Computed values

r²SCAN run on D023 HfAl3 in I4/mmm, (101) surface, ending in half a plane of Al over Al, Al, Al and Hf finished: work function = 4.3 eV
r2SCAN+rVV10 run on AlSb (110) on RbTmO₂ (101̄4) finished: work of separation = 0.679 J/m², shortest distance across = 1.76 Å, interface dipole = 2.41 eV